Computed values

[GGA-PBE] Lu9V10Ge10 (space group Immm): net magnetic moment = 0.00 μB/formula unit
[r²SCAN] PaBiK₂O₆ (space group P23): net magnetic moment = 0.00 μB/formula unit
[r2SCAN+rVV10] V₃Sc₂Sb₄ (space group P2₁/m) (remark: the magnetic order is undecided): net magnetic moment = 1.36 μB/formula unit
[MVS] Ni₄PdFe (space group C2/m): net magnetic moment = 6.27 μB/formula unit
[RPBE] spinel V₂FeO₄: net magnetic moment = 0.00 μB/formula unit
[PBEsol+SOC] Ba2CaRuSe6 (space group I4/m): net magnetic moment = 0.18 μB/formula unit
[r2SCAN+rVV10] RbIBrCl (space group P2₁/m): net magnetic moment = 0.00 μB/formula unit
[r²SCAN] GaY₂LaO₆ (space group P2₁): net magnetic moment = 0.00 μB/formula unit
[r²SCAN] Pu₂U₃CeN₆ (space group C2/m): net magnetic moment = 4.30 μB/formula unit
[r²SCAN] LaCuZnP2 (space group P3m1): net magnetic moment = 0.00 μB/formula unit
[optB86b-vdW] EuKSiS₄ (space group P2₁): net magnetic moment = 6.00 μB/formula unit
[vdW-DF-cx] FeCoPtNi (space group Pmmm): net magnetic moment = 5.51 μB/formula unit
[r2SCAN+rVV10] Sr2HgPb (space group I4/mmm): net magnetic moment = 0.00 μB/formula unit
[r²SCAN] Sc₂LiBCl₂ (space group P3̄m1): net magnetic moment = 0.00 μB/formula unit
[GGA-PBE] Pd₃Co₃Fe₂ (space group P4mm) (remark: another spin order may be lower): net magnetic moment = 11.85 μB/formula unit
[GGA-PBE] AlSb (space group Pa3̄): net magnetic moment = 0.00 μB/formula unit
[GGA-PBE] Cu₂YO₄ (space group C2/c): net magnetic moment = 0.00 μB/formula unit
[r²SCAN] In2Ir2O7 (space group Fd-3m): net magnetic moment = 2.00 μB/formula unit
[GGA-PBE] SrBaO₂ (space group P6₃/mmc): net magnetic moment = 0.00 μB/formula unit
[WC] Ni₃Pt₂Co₃ (space group P4mm) (remark: another spin order may be lower): net magnetic moment = 7.99 μB/formula unit
[r2SCAN0] SiBPO6 (space group Fdd2): net magnetic moment = 0.00 μB/formula unit
[r²SCAN] TiScN₂ (space group R3̄m): net magnetic moment = 0.00 μB/formula unit
[r2SCAN+D4] BiO₄I (space group Pca2₁): net magnetic moment = 0.00 μB/formula unit
[r2SCAN+U] MnAlSiO5 (space group Pnnm): net magnetic moment = 0.00 μB/formula unit
[r2SCAN+U] NiSr₃O₅ (space group P4/mmm): net magnetic moment = 0.00 μB/formula unit
[r2SCAN+rVV10] Cd₃Hg₃K₂PoTe₆ (space group P6̄): net magnetic moment = 0.00 μB/formula unit
[GGA-PBEsol] Ta₆B₄C₅ (space group C2/m): net magnetic moment = 0.00 μB/formula unit
[r2SCAN+U] Fe₂Ag₃O₅ (space group P1̄): net magnetic moment = 0.00 μB/formula unit
[r²SCAN] Os₂AlO₆ (space group P2₁/m) (remark: the magnetic order is undecided): net magnetic moment = 0.77 μB/formula unit
[r²SCAN] BaLa9Ge2S8 (space group P4/nmm): net magnetic moment = 0.00 μB/formula unit
[r²SCAN] Al₂InPt₂ (space group P6₃/mmc): net magnetic moment = 0.00 μB/formula unit
[HSE06] NiCo2Pt (space group P3m1) (remark: another spin order may be lower): net magnetic moment = 4.86 μB/formula unit